Simulation summary

Compound & Space group & Functional & Result \\
\hline
hexagonal Hf$_{6}$RuSb$_{2}$ & P-62m, hexagonal & r2SCAN & density 12.45 g/cm³; energy above competing phases 13 meV/atom; cohesive energy 6.05 eV/atom; states at Fermi level 0.64 per eV per atom \\
orthorhombic Pd$_{3}$Pt$_{2}$ZnSe & Pmm2, orthorhombic & PBEsol & density 13.14 g/cm³; states at Fermi level 0.20 per eV per atom \\
tetragonal GdYbAl$_{6}$ & I4mm, tetragonal & r2SCAN & density 5.29 g/cm³; energy above competing phases 115 meV/atom; cohesive energy 3.75 eV/atom; states at Fermi level 0.53 per eV per atom \\
rhombohedral Y$_{2}$V$_{2}$Co$_{15}$ & R-3m, rhombohedral & r2SCAN & density 7.98 g/cm³; energy above competing phases 21 meV/atom; cohesive energy 4.73 eV/atom \\
YIn & P4/mmm & r2SCAN & density 6.42 g/cm³; energy above competing phases 8 meV/atom; cohesive energy 3.87 eV/atom; states at Fermi level 0.53 per eV per atom \\
rhombohedral Li$_{3}$Ga$_{14}$ & R3m, rhombohedral & r2SCAN & density 4.92 g/cm³; energy above competing phases 12 meV/atom; cohesive energy 2.79 eV/atom; states at Fermi level 0.27 per eV per atom \\
cubic Sr$_{3}$Ca$_{3}$P$_{2}$Cl$_{6}$ & I2$_{1}$3, cubic & r2SCAN & density 2.72 g/cm³; energy above competing phases 14 meV/atom; cohesive energy 4.20 eV/atom \\
tetragonal TaPt & P4/mmm, tetragonal & PBE & density 19.00 g/cm³; energy above competing phases -23 meV/atom; cohesive energy 7.48 eV/atom; states at Fermi level 0.57 per eV per atom \\
cubic Ca$_{2}$AuAs & Fm-3m, cubic & r2SCAN & density 6.21 g/cm³; energy above competing phases 55 meV/atom; cohesive energy 3.71 eV/atom \\
Li2OsF6 & P42/mnm & r2SCAN & density 5.39 g/cm³; energy above competing phases 29 meV/atom; cohesive energy 4.34 eV/atom \\
tetragonal MgNi$_{2}$P$_{2}$ & I4/mmm, tetragonal & r2SCAN & density 5.16 g/cm³; cohesive energy 4.15 eV/atom; states at Fermi level 0.408 per eV per atom \\
rhombohedral Zn$_{3}$Al$_{2}$Se$_{6}$ & R3, rhombohedral & r2SCAN & density 4.57 g/cm³; energy above competing phases 21 meV/atom; cohesive energy 3.35 eV/atom \\